compound  space group  method  volume [Å3/atom]
HgIn5Br6  C2/m, #12  r2SCAN+rVV10  32